DFT results

## MnCoP₂ (space group P2₁/m, #11)
hybrid DFT (HSE06) results
calculated energy band gap: 0.00 eV

## Y₆AuTe₃Se₂ (space group C2/m, #12)
r2SCAN+rVV10 results
elastic constant C46: 19.8 GPa

## AuZn₂Ga (space group P2₁/m, #11)
DFT (r2SCAN) results
principal component of the electric field gradient at the zinc site: 5.19 ×10²¹ V/m²
asymmetry parameter of the electric field gradient at Zn: 0.24
magnitude of the Zn quadrupole coupling constant: 15.3 MHz
Zn NQR frequency ν_NQR (highest line): 4.54 MHz
principal component of the electric field gradient at the gallium site: 6.66 ×10²¹ V/m²
asymmetry parameter of the electric field gradient at Ga: 0.78

## Ti₈Nb (space group I4/mmm, #139)
DFT (r2SCAN) results
imaginary part of the interband dielectric function at 3 eV: 17
imaginary part of the interband dielectric function at 5 eV: 5.7

## thallium tetrafluoroaluminate (TlAlF₄) (space group C2/c, #15), negative charge carriers (e⁻)
HSE06+SOC results
Seebeck coefficient S at T = 300 K and doping concentration 1e+18 cm⁻³: -605 μV K⁻¹
Seebeck coefficient S at T = 300 K and doping concentration 1e+19 cm⁻³: -407 μV K⁻¹
Seebeck coefficient S at T = 300 K and doping concentration 1e+20 cm⁻³: -211 μV K⁻¹
Seebeck coefficient S at T = 300 K and doping concentration 1e+21 cm⁻³: -59 μV K⁻¹

## MoGaGe (space group P3₂12, #153)
DFT (r2SCAN) results
plasma frequency: 2.83 eV
RMS Fermi velocity: 2.67 ×10⁵ m/s
resistivity–mean free path product (ρλ): 18.0 ×10⁻¹⁶ Ω m²
min. plasma freq.: 2.45 eV
max. plasma freq.: 3.47 eV
ρ0λ along the best axis: 12.4 ×10⁻¹⁶ Ω m²

## Fm-3m Pt(111) on Pm-3m SrTl(111)
r2SCAN+rVV10 results
ideal work of separation: 3.03 J/m²
shortest nearest-neighbour distance across the interface: 2.74 angstrom
contact potential difference Φ(Pt) − Φ(SrTl): 2.22 eV

## Li₂PbCeSe₄ (space group P2/m, #10)
DFT (r2SCAN) results
Se 4p orbital occupancy per atom: 4.7
mean energy of the filled selenium 4p states measured from the valence band edge: -2.13 eV

## SrWₓCr₁₋ₓO₄ (x = 0.75) (space group I4₁/a, #88), statistically disordered mixed crystal
hybrid DFT (HSE06) results
calculated band gap including spin-orbit coupling: 4.23 eV

## Cu₂SiO₄ (space group Fddd, #70)
PBEsol+DMFT at 600 K, paramagnetic results
largest unscreened (instantaneous) local moment along one axis within DMFT: 0.95 Bohr magnetons
largest long-time local moment (z component, paramagnetic DMFT): 0.90 Bohr magnetons

## YAgSi (space group P6̄2m, #189)
DFT (r2SCAN) results
λ_dip (reflectance): 580 nm
reflectivity at the dip: 46 %

## Zr2TaNb5S12 (space group P1)
DFT-PBEsol results
lowest q = 0 optical phonon frequency ν_opt (minus sign if imaginary): 88.44 cm^-1

## MnNbO₃ (space group P1̄, #2), at 300 K
r2SCAN+U results
κL,a: 7.2 W/(m·K)
phonon thermal conductivity along b: 7.4 W/(m·K)
c-axis lattice thermal conductivity: 6.0 W/(m·K)

## Tm₂ReB₆(010) slab (space group Pbam, #55), B termination above B
DFT (r2SCAN) results
work function φ: 4.77 eV

## ML GaS on a NbSe₂ electrode
r2SCAN+rVV10 results
unrelaxed W_sep: 0.259 J/m²
interlayer spacing at the contact: 3.34 angstrom
work function Φ of the contact: 5.79 eV
vacuum level shift on adding the 2D layer: -0.233 eV

## α-quartz silicon(IV) oxide, As_Si–As_Si complex
DFT (r2SCAN) results
metastable (2+/+) thermodynamic transition level above the valence band edge: 1.98 eV

## Al4Ge3 (space group P-4m2)
PET-MAD, harmonic, on a structure that the potential relaxed and DFT didn't results
wavenumber of the lowest-lying q = 0 optical phonon computed with an ML potential (negative for an unstable mode): 11 cm^-1
highest Γ-point phonon frequency without LO-TO splitting (machine-learning potential): 370 cm^-1
MLIP-predicted frequency of the softest cell-doubling mode (negative for an unstable mode): 5 cm^-1
most negative phonon frequency (MLIP, 0 if no imaginary modes): 0 cm^-1
phonon ω_max (MLIP): 370 cm^-1
average phonon frequency from a machine-learning interatomic potential: 199 cm^-1

## HfTcRuSb (space group F4̄3m, #216)
DFT (r2SCAN) results
mean atomic volume: 16.5 Å³/atom

## Sn₄Se₇S (space group R3m, #160)
hybrid DFT (HSE06) results
formation energy referenced to the Fd3̄m phases of SnS₂ and SnSe₂: 2.754 meV/atom
directionally averaged hole effective mass (harmonic mean): 0.653 m₀

## Na₂Y₃(TeO₃)₄Cl₃ (space group C2/c, #15)
DFT (r2SCAN) results
effective mass of electrons: 1.60 m₀

## InSe₂ (space group C2/m, #12)
r2SCAN+rVV10 and r2SCAN results
Fröhlich coupling constant α for electrons: 0.410
e⁻ polaron binding energy: 9.2 meV
electron-polaron mass m_pol: 0.19 m₀
Frohlich coupling strength for holes: 0.875
Eb (hole polaron): 20 meV
m* (hole polaron): 0.69 m₀

## Fd-3m Pd13Te3(100) on P63/mmc VP(10-10)
r2SCAN+rVV10 results
ideal work of separation: 3.03 J/m²
shortest nearest-neighbour distance across the interface: 2.31 angstrom
contact potential difference Φ(Pd₁₃Te₃) − Φ(VP): -0.14 eV

## ScZnAl₂ (space group P4/mmm, #123)
r2SCAN with the coupling to phonons results
electronic heat capacity coefficient calculated with r2SCAN, after any correction for spin-orbit interaction: 3.24 mJ/(mol K²)

## cubic InSb(110) on a cubic PbTiO₃(110) substrate
r2SCAN+rVV10 with HSE06 band edges results
valence-band edge of InSb above that of PbTiO₃: 2.29 eV
conduction-band edge of InSb above that of PbTiO₃: -0.33 eV